First-principles data

Formula	Symmetry	Method	Remark	Result
AlSnTaO6	P2	r2SCAN+rVV10	-	cell volume V 191.0 Å³; number of formula units Z 2
Ti2NbCu	Fm-3m	SevenNet-0 (machine-learned potential)	-	cell volume V (16 atoms) 254.9 Å³
Ba2Pb2YCu3O8	P2221	r²SCAN	-	cell volume V (32 atoms) 488.3 Å³
SnSiC2	R3m	r2SCAN+rVV10	-	cell volume V (hexagonal axes) 323.0 Å³; number of formula units Z 6; volume per atom 13.46 Å³
HfZr5FeNi	Fmm2	PET-OMat-S (machine-learned potential)	-	cell volume V 622.0 Å³; number of atoms in the cell 32
CaIn4BiSb	Cm	HSE12	doubtful: it relaxed to a cell whose proportions differ from the given one's by over 8%	cell volume V 394.3 Å³; number of formula units Z 2
HfZrMo2O8	C222	CHGNet 0.3.0 (machine-learned potential)	-	cell volume V (24 atoms) 338.8 Å³
Au3Cu2	C2/m	GGA-PBEsol	-	cell volume V 148.8 Å³; number of formula units Z 2; volume per atom 14.88 Å³